TaHg3 (No. 221) by LDA → electronic density of states near the Fermi level (within about 0.4 eV) 0.432 states/eV per atom
Ti4MoWSe2Te10 (No. 8) by rVV10 → electronic density of states near the Fermi level (within about 0.4 eV) 0.808 states/eV per atom
TaNi7 (Fm-3m), neutral Ni-on-Ta antisite, 32-atom cell by GGA-PBEsol (remark: doubtful: two programs disagree under PBEsol) → electronic density of states near the Fermi level (within about 0.4 eV) 1.550 states/eV per atom, near-EF spin polarization -19.20 %, net spin magnetization integrated over the cell 5.267 μ_B
CoCu6Al (P4/mmm), neutral Co vacancy, 32-atom cell by HSE → electronic density of states near the Fermi level (within about 0.4 eV) 0.255 states/eV per atom, near-EF spin polarization -1.15 %, highest spin magnetic moment among all atomic sites 2.008 μ_B
Y3Ru3Ga8 (C2/m), neutral Y vacancy (12-fold site), 28-atom cell by r2SCAN+SOC → electronic density of states near the Fermi level (within about 0.4 eV) 0.553 states/eV per atom
Ca2Pt2Ga (No. 2), Li replacing Ga (Li_Ga), on 1 of 6 sublattice sites by GGA-PBEsol → electronic density of states near the Fermi level (within about 0.4 eV) 0.378 states/eV per atom
InAl3B4As8 (No. 8) by HSE → electronic density of states near the Fermi level (within about 0.4 eV) 0.033 states/eV per atom
Bi2Ir2O7 (No. 227), uniaxial [111] strain of -0.8% by r²SCAN → electronic density of states near the Fermi level (within about 0.4 eV) 0.333 states/eV per atom, strain energy per atom 0.634 meV atom⁻¹, applied uniaxial stress (σ > 0 for tension) -1.884 GPa
Hf4SiN2 (Cmcm), Al substituting for Si, 1 in 4 by r2SCAN+SOC → electronic density of states near the Fermi level (within about 0.4 eV) 0.364 states/eV per atom
Ca3La5 (No. 123), neutral Ca monovacancy (V_Ca) (next to 12 Ca), 32-atom host supercell by GGA-PBEsol → electronic density of states near the Fermi level (within about 0.4 eV) 1.517 states/eV per atom
SrCo2GeP (Cm) by GGA-PBEsol → electronic density of states near the Fermi level (within about 0.4 eV) 0.684 states/eV per atom, near-EF spin polarization 11.89 %, highest spin magnetic moment among all atomic sites 0.393 μ_B, energy relative to the I4mm ordering 0.966 meV atom⁻¹
TiCoIrCu (No. 93), constrained to the TiCoIrAl lattice by r²SCAN (remark: doubtful) → electronic density of states near the Fermi level (within about 0.4 eV) 0.697 states/eV per atom, near-EF spin polarization -40.21 %, highest spin magnetic moment among all atomic sites 1.705 μ_B
B2 YIn (No. 221), neutral interstitial C atom (C_i), 32-atom host supercell by r2SCAN+SOC → electronic density of states near the Fermi level (within about 0.4 eV) 0.504 states/eV per atom
MgAgHf2Zr2Pd2 (No. 99), 1/1 superlattice by SCAN → electronic density of states near the Fermi level (within about 0.4 eV) 0.511 states/eV per atom
TaNb2AlB8 (No. 191), vanadium replacing Ta, on 1 of 4 sublattice sites by r2SCAN+rVV10+SOC → electronic density of states near the Fermi level (within about 0.4 eV) 0.258 states/eV per atom
LaInCuTeSe2 (No. 6) by GGA-PBEsol → electronic density of states near the Fermi level (within about 0.4 eV) 0.408 states/eV per atom
Ta2NbO6 (No. 136), Sc replacing Nb (Sc_Nb), on 1 of 4 sublattice sites by GGA-PBEsol → electronic density of states near the Fermi level (within about 0.4 eV) 0.329 states/eV per atom
Sr3Ru2S7 (No. 139) by vdW-DF → electronic density of states near the Fermi level (within about 0.4 eV) 0.851 states/eV per atom
LaNi3PtGa6 (No. 38) by r2SCAN+rVV10 → electronic density of states near the Fermi level (within about 0.4 eV) 0.387 states/eV per atom
A15 V3Au (Pm-3n), Hf substituting for V, 1 in 24 by LDA → electronic density of states near the Fermi level (within about 0.4 eV) 1.368 states/eV per atom, net spin magnetization integrated over the cell 0.014 μ_B, highest spin magnetic moment among all atomic sites 0.006 μ_B
Mg4Pt5Al (No. 123) by BEEF-vdW → electronic density of states near the Fermi level (within about 0.4 eV) 0.250 states/eV per atom
Mg2PdAuAl (No. 15) by optB86b-vdW → electronic density of states near the Fermi level (within about 0.4 eV) 0.352 states/eV per atom
MgMo2O4 (No. 227) by LDA → electronic density of states near the Fermi level (within about 0.4 eV) 0.473 states/eV per atom
TiPdGe (P-62m), Hf substituting for Ti, 11.1% Hf by GGA-PBEsol → electronic density of states near the Fermi level (within about 0.4 eV) 0.614 states/eV per atom